Simulation summary

We ran PBEsol on BaMgO2 in P4/nmm (remark: doubtful) and found that its harmonic mean of the directional hole effective masses is 1.498 m0.
We ran HSE06 on SrDySi4N7 in P6_3mc (remark: 4f levels left out) and found that its theoretical direct band gap is 4.31 eV.
We ran r2SCAN on LaScAl4 in R-3m and found that its ρλ product along the least favorable axis is 21.5 ×10⁻¹⁶ Ω m².
We ran r2SCAN on CuHg2F8 in C2/m and found that its plasma frequency is 0.48 eV, its root-mean-square Fermi velocity is 0.87 ×10⁵ m/s, its resistivity–mean free path product (ρλ) is 210 ×10⁻¹⁶ Ω m², its lowest plasma frequency ωp is 0.16 eV, its maximum plasma frequency is 0.62 eV and its best-axis ρλ is 146 ×10⁻¹⁶ Ω m².
When YMn6Ge6 in P6/mmm is calculated with r2SCAN, the number of 4d electrons per yttrium atom in filled states is 2.4, the mean energy of the filled yttrium 4d states measured from the Fermi level is -3.08 eV, the number of 3d electrons per manganese atom in filled states is 5.9, the mean energy of the filled manganese 3d states measured from the Fermi level is -2.08 eV, the number of 4s electrons per germanium atom in filled states is 1.4 and the mean energy of the filled germanium 4s states measured from the Fermi level is -8.96 eV.
When holes in BaSbSe2F in P-1 is calculated with HSE06 + spin-orbit coupling, the S at carrier concentration 1e+18 cm⁻³ and T = 300 K is 688 uV/K, the S at carrier concentration 1e+19 cm⁻³ and T = 300 K is 490 uV/K, the S at carrier concentration 1e+20 cm⁻³ and T = 300 K is 291 uV/K and the S at carrier concentration 1e+21 cm⁻³ and T = 300 K is 95 uV/K.
We ran Boltzmann equation in PET-OMat, on a structure that the potential relaxed and DFT didn't on MgFeF5 in Amm2 (temperature: 300) and found that its relative weight of the Wigner coherence term in κ_lat at 300 K (BTE with an ML interatomic potential) is 18.58 %, its Γ_4ph/Γ_total of heat-carrying modes (300 K, BTE, ML potential) is 18.0 %, its phonon mean free path at which the normalized cumulative κL reaches 0.5 (BTE with an MLFF, T = 300 K) is 2.4 nm, its phonon thermal conductivity along a at 300 K from the BTE with MLIP force constants is 5.62 W m-1 K-1, its bb component of the lattice thermal conductivity tensor at 300 K (BTE with MLIP force constants) is 2.53 W m-1 K-1 and its c-axis lattice thermal conductivity at 300 K from the Boltzmann transport equation with a machine-learned potential is 1.37 W m-1 K-1.
When Sr3LaRhO6 in R-3c is calculated with r2SCAN, the electron effective mass mn* (density of states) is 12 m0, the 300 K effective density of conduction-band states NC is 1e+21 cm⁻³, the energy difference between the first and second conduction bands is 0.00 eV, the mh is 3.6 m0, the valence band DOS mass is 7.0 m0 and the valence band effective density of states Nv at 300 K is 4.6e+20 cm⁻³.
When SrCaAu2P2 in P-3m1 is calculated with r2SCAN, the lowest optical-branch frequency at the BZ center (negative for an imaginary mode) is 58.03 cm⁻¹.
When MoO3 in P31m is calculated with an optimally tuned hybrid (PBE-based), the tuned short-range Fock exchange fraction α is 17.6 % and the Wannier function spread (tuning orbital) is 1.20 Å².
When CuMn3Fe8O16 in R3m is calculated with r²SCAN+U, the average volume per atom is 11.0 Å³ per atom.
When LaYSbP in R3m is calculated with PET-OMAD-S (machine-learned potential), the B0 is 67 GPa.
When CuAu4Zn2Sn in R-3m is calculated with r2SCAN, the real part ε1 of the complex permittivity for 633 nm light is -22 and the dielectric loss factor ε″ at 633 nm wavelength is 11.
We ran r2SCAN on the (105) facet of barium iron arsenide in I4/mmm and found that its surface energy γ is 0.75 J m-2.
When KLi2Ag2NBr2 in R-3m is calculated with HSE06, the theoretical VBM–CBM gap is 1.55 eV.
When SiOF2 in Pnna is calculated with r²SCAN+rVV10, the calculated density is 2.12 g cm⁻³.
When Rb2CuZnF6 in Pmmm is calculated with r²SCAN+U, the number of 4p electrons per rubidium atom in filled states is 6.0, the occupied Rb 4p band centre relative to the VBM is -7.97 eV, the number of 3d electrons per copper atom in filled states is 9.1, the occupied Cu 3d band centre relative to the VBM is -3.70 eV, the number of 3d electrons per zinc atom in filled states is 10 and the occupied Zn 3d band centre relative to the VBM is -3.58 eV.
When niobium subnitride in Pnnm is calculated with r²SCAN, harmonic, the lowest zone-centre optical mode frequency calculated with r2SCAN (negative if imaginary) is 150 cm⁻¹, the max. phonon frequency at q = 0 (r2SCAN, without NAC) is 572 cm⁻¹, the ω_min at cell-doubling q-points (r2SCAN, negative if imaginary) is 112 cm⁻¹, the frequency of the most unstable phonon mode from r2SCAN (negative, or 0 if all modes are stable) is 0 cm⁻¹, the r²SCAN maximum phonon frequency ω_max is 578 cm⁻¹ and the avg. phonon freq. (DFT, r2SCAN) is 309 cm⁻¹.
When Ta2IrCo5 in Amm2 is calculated with PET-OMat-S (machine-learned potential), the average volume per atom is 12.6 Å³ per atom.
We ran r2SCAN on BaSrH4 in P4/mmm and found that its hull distance is 47 meV per atom, its atomization energy per atom is 2.80 eV atom⁻¹ and its calculated density is 3.35 g cm⁻³.
We ran AM05 on BaLa2O2 in I4/mmm (remark: doubtful: it includes the strain energy of another functional's geometry) and found that its heat of formation is -2.16 eV atom⁻¹.
We ran r2SCAN on Re3P4 in C2/m and found that its stiffness matrix element C11 is 379 GPa, its stiffness matrix element C12 is 112 GPa, its stiffness matrix element C13 is 100 GPa, its stiffness matrix element C22 is 307 GPa, its stiffness matrix element C23 is 113 GPa and its stiffness matrix element C33 is 426 GPa.
When TiS2 in P63mc is calculated with r²SCAN and r²SCAN+rVV10, the static dielectric constant ε0 is 110.0. Experiment gives TiS2 (P-3m1) a static permittivity of 80.1 (in the basal plane, lattice plus electronic part, without free carriers, infrared reflectivity).
We ran r2SCAN on La2MgZrO in P4/mmm and found that its wavelength of the reflectance dip is 700 nm and its reflectance at the local minimum of the reflection spectrum is 52 %.